Calculated properties

Q: What does r2SCAN with HSE06's shift give for amorphous Ta0.62Ge0.17Ti0.13Hf0.08O2.31 (remark: a learned potential made the glass)?
A: The computed E_g (Tauc) is 4.522 eV and the refractive index at 633 nm is 2.039.

Task: estimate the r2SCAN with HSE06 band edges result for C replacing O in CuY3O6 [P-1] (site 2i at 0.15 0.29 0.39) (remark: further charges may be stable).
Answer: (4+/+) charge transition level above the VBM 1.76 eV

Task: estimate the r2SCAN+rVV10 result for ordered LiInTe1.5S0.5 [C2].
Answer: DOS-weighted average of E − E_VBM over occupied Te 5p states -1.65 eV, per-atom electron population of the occupied S(3p) states 4.9 and DOS-weighted average of E − E_VBM over occupied S 3p states -2.51 eV

Q: What does r2SCAN+rVV10 give for Ag(001) on YPO4(100) (zircon structure) (remark: this method failed a lab check: a work of adhesion's change between two substrates)?
A: The work of interfacial separation per unit area is 0.670 J/m2, the work of adhesion W_ad (at most 2γ_metal) is 0.665 J/m2 and the Young–Dupré contact angle is 119 °.

Task: estimate the r2SCAN result for La substituting for Ca in Ca2Pt7GaSi3 [I-4m2] (1 in 4).
Answer: substitution energy E_sub -0.48 eV

Q: What does HSE06 give for a Te-on-Cd antisite defect in ordered Cd0.8Zn0.2Te [R3m] (site 3a at 0 0 0.2) (remark: further charges may be stable)?
A: The (2+/+) charge transition level above the VBM is 0.20 eV, the (2+/+) charge transition level below the CBM is 1.37 eV, the (+/0) charge transition level above the VBM is 0.41 eV, the (+/0) charge transition level below the CBM is 1.16 eV, the (0/2−) charge transition level above the VBM is 1.28 eV and the (0/2−) charge transition level below the CBM is 0.29 eV.

Q: What does SevenNet-0 (machine-learned potential) give for PbTi2SnO6 [Amm2]?
A: The E_form is -2.37 eV/atom.

Q: What does rVV10 give for SnNbSSe3 [P3m1] (remark: doubtful: it relaxed to a cell whose proportions differ from the given one's by over 8%)?
A: The E_form is -0.56 eV/atom.

Task: estimate the r2SCAN+U+rVV10 result for TiICl2 [P-1].
Answer: in-plane electron effective mass 4.2 m₀, electron effective mass m_n* (density of states) 6.0 m₀, effective density of states for electrons at T = 300 K 3.7e+20 per cm³, ΔE to next CB (same spin) 0.03 eV, energy separation to the opposite-spin conduction band minimum 0.60 eV and hole effective mass 5.1 m₀

Task: estimate the HSE06 result for C replacing O in SmSeO3Cl [Pnma] (site 4c at 0.25 0.25 0.81) (remark: 4f levels left out).
Answer: (3+/2+) charge transition level above the VBM 0.82 eV, (3+/2+) charge transition level below the CBM 5.22 eV, (2+/+) charge transition level above the VBM 1.96 eV, (2+/+) charge transition level below the CBM 4.09 eV, (+/0) charge transition level above the VBM 3.10 eV and (+/0) charge transition level below the CBM 2.94 eV

Q: What does r2SCAN give for CuVNb [P21/m]?
A: The unscreened plasma frequency is 3.32 eV, the root-mean-square Fermi velocity is 2.78 ×10⁵ m/s, the ρλ is 13.6 ×10⁻¹⁶ Ω m², the minimum unscreened plasma frequency is 2.68 eV, the ħω_p (max) is 4.27 eV and the product of bulk resistivity and mean free path (ρ_0λ) along the optimal axis is 8.63 ×10⁻¹⁶ Ω m².

Q: What does PBEsol+SOC give for NiTaF6 [Fm-3m]?
A: The total magnetic moment per atom is 0.14 μB per atom.